crystal	symmetry	case	method	yellowness b*	chroma C*	share of sunlight that a flat surface absorbs [%]	transmittance of daylight through a film 10 nm thick [%]	width of the hyperbolic range of photon energy [eV]	contrast of the reflectance between polarisations at 1240 nm [points]
Cu₁₂Al₁₇	I-43m	wavelength: 1240, thickness: 10	r²SCAN	0.0	1	21	13	0.00	0